DFT results

DFT-r2SCAN predicts that CsGaH2 (Cmcm) has a net moment of 0.00 μB/formula unit.

HSE06+D3 predicts that Pb2CdI6 (P-31m) has a net magnetic moment per f.u. of 0.00 Bohr magnetons.

r2SCAN+rVV10 predicts that Li3TlCl6 (C2/m) has a total magnetization of 0.00 μB per formula unit.

DFT-PBEsol gives ScCoAl (Pnma) a net moment of 0.00 μB/formula unit.

DFT-r2SCAN gives ScTiAg4 (P4/mmm) (remark: other calculations of this phase find no net moment) a total magnetic moment of 0.77 μB/formula unit.

r2SCAN+D4 predicts that BiPtTe (P21/m) has a magnetic moment per formula unit of 0.00 μB.

DFT (LDA) predicts that YHfN2 (R-3m) has a total magnetic moment per formula unit of 0.00 μB.

DFT-r2SCAN predicts that Hf3NbN4 (Cmmm) has a magnetic moment of 0.00 μB/formula unit.

DFT-r2SCAN gives V2GeO6 (C2/m) (remark: other calculations of this phase find no net moment) a magnetic moment per formula unit of 2.00 μB.

DFT-r2SCAN gives ferroelectric perovskite cadmium titanium oxide (Pna21) a magnetic moment of 0.00 μB per formula unit.

r2SCAN+D4 gives NaCl-type ytterbium arsenide (remark: in its own antiferromagnetic order) a total magnetization of 0.00 μB per formula unit.

r2SCAN+rVV10 gives HgOS (I-4) a net magnetic moment per f.u. of 0.00 Bohr magnetons.

r2SCAN+U predicts that MgZnFe4O8 (R3m) has a total spin moment of 10.00 μB per formula unit.

r2SCAN+rVV10 gives BaBiCuTe3 (Cmcm) a total magnetization of 0.00 μB per formula unit.

DFT-PBEsol predicts that Ta5VAu2 (P-4m2) (remark: another spin order may be lower) has a total spin moment of 1.73 μB per formula unit.

DFT-PBEsol predicts that Mn2FeSi (F-43m) (remark: not the ground state; doubtful) has a magnetic moment of 2.03 μB/formula unit.